## molybdenum sulfide selenide (P-3m1), S monovacancy (V(S))
r2SCAN+rVV10 with HSE06 band edges results
transition level above valence band (0/-1): 0.95 eV
transition level below conduction band (0/-1): 0.32 eV